Formula, Symmetry, System, observed, Functional, Remark, Result
Au2Ca2Ga3, C2/m, -, -, r²SCAN, -, "real part ε_1 of the complex permittivity for 633 nm light -12; optical dielectric constant (imaginary part, 633 nm) 18"
diamond cubic Si, Fd-3m, Sb on Si's site next to Sb on Si's site, -, r²SCAN, -, "ΔE relative to the closest pair (lowest found, q = +2, d = 3.85 Å) -0.20 eV; ΔE relative to the closest pair (lowest found, q = +2, d = 4.52 Å) -0.28 eV; ΔE relative to the closest pair (lowest found, q = +2, d = 5.45 Å) -0.30 eV"
V3WAl2C2, P3m1, "Nb substituting for V (site 3 of 3), 1 in 12", -, HSE, -, DOS near E_F (about ±0.4 eV) 0.422 states/eV per atom
HfInNb2, Imm2, -, -, r²SCAN, -, "abs. cross section per particle volume (small sphere in water, 400–700 nm) 13 μm²/μm³; abs. cross section per particle volume (small sphere in water, 700–1350 nm) 3.9 μm²/μm³"
cerussite (lead carbonate), -, lithium at the lead position (Li(Pb)), -, r²SCAN with HSE06 band edges, further charges may be stable, ZPL position for electron capture by a center of charge 0 3.33 eV; relaxation energy for electron capture in charge state 0 1.32 eV; average phonon energy for electron capture in charge state 0 61 meV; classical nonradiative multiphonon (NMP) barrier for electron capture in charge state 0 0.76 eV; emission peak energy for radiative electron capture in charge state 0 2.01 eV; 300 K emission peak width (FWHM) for capture of a CBM electron by the 0 charge state 0.74 eV
BiCuO3, Pnma, -, -, HSE, -, calculated bandgap energy 1.59 eV
alpha-quartz SiO2, P3221, Hf on Si's site next to a vacancy of O, -, HSE, at or just beyond a band edge in HSE06, (−/2−) defect level above the top of the valence band 7.92 eV; (−/2−) defect level below the bottom of the conduction band -0.13 eV
C8H8N2O2, C2/c, -, -, OFR2, doubtful, harmonic mean of the directional hole effective masses 3.826 m0
Cs4P2Pt, R-3m, -, -, r²SCAN+rVV10, -, calculated bandgap energy 0.48 eV
NP3Te4Y8, R-3m, -, -, r²SCAN, -, "real part ε_1 of the complex permittivity for 633 nm light 7.3; optical dielectric constant (imaginary part, 633 nm) 6.2"
CsO7P2Ti, P21/c, -, -, r²SCAN+U, -, hole effective mass along [010] 7.6 m0
ScRh2Cu, P4/mmm, -, -, r²SCAN, -, formation energy from the elements -0.56 eV atom⁻¹
Ni2AuIn4, -, "(10-11) film, about 7 Å thick (on the ordered crystal's own axes)", -, HSE, -, DOS near E_F (about ±0.2 eV) 0.408 states/eV per atom
luzonite-type In0.25Ga0.75As, -, -, -, "an independent-particle absorption spectrum (r²SCAN+rVV10, shifted to G0W0's gap)", -, calculated absorption onset offset E_onset − E_g 0.05 eV; birefringence at 589 nm 0.000; refractive index at a wavelength of 589 nm 3.77
Ba3Bi4O12, Im-3m, (411) surface plane, -, r²SCAN+rVV10, -, E_surf 1.01 J/m2
MgAgAs-type AuHoSn, -, 197Au Mössbauer spectroscopy, -, r²SCAN, -, Mössbauer quadrupole splitting of gold 0.00 mm/s
In2SiTe6, C2/c, -, -, HSE06 with spin–orbit coupling, -, intrinsic Seebeck coefficient at 600 K with DOS scattering -843 μV K⁻¹; intrinsic Seebeck coefficient at 900 K with DOS scattering -551 μV K⁻¹
copper aluminum ditelluride, I-42d, -, band gap = 2.06 eV (approximate), dielectric-dependent hybrid r²SCAN, -, calculated band gap with SOC 2.26 eV
Cs2F5MoO, I4mm, "-3.6% (001) biaxial strain, out-of-plane dimension fixed", -, HSE, -, calculated bandgap energy 3.26 eV
AuCuTe, Pnma, -, -, r²SCAN, -, bulk modulus B_0 54 GPa
Ca2O6VZr, P21/c, -, -, r²SCAN+U, -, EFG tensor eigenvalue V_zz for Ca -2.40 ×10²¹ V/m²; (V_xx − V_yy)/V_zz at the Ca site 0.21; Ca quadrupolar coupling magnitude 2.37 MHz; position of the highest-frequency peak in the calcium NQR spectrum 0.506 MHz; EFG tensor eigenvalue V_zz for Zr 6.30 ×10²¹ V/m²; (V_xx − V_yy)/V_zz at the Zr site 0.23
P63/mmc Ta2GaC(0001) on Pnma Sr2Ge(100), -, -, -, r²SCAN+rVV10, -, minimum interfacial distance 2.63 Å; interfacial dipole 3.03 eV
GaLiN2Sr, C2/m, -, -, r²SCAN, -, occupation n_4s per Ga atom 0.8; Ga 4s-band center vs. VBM (occupied states) -7.24 eV; occupation n_4p per Ga atom 1.2; Ga 4p-band center vs. VBM (occupied states) -3.04 eV; occupation n_2p per N atom 4.5; N 2p-band center vs. VBM (occupied states) -1.74 eV
CaS4Sn2, Pnma, -, -, r²SCAN+rVV10, -, Bader volume averaged over Ca sites 13.9 Å3; Bader volume averaged over Sn sites 20.9 Å3; Bader volume averaged over S sites 33.4 Å3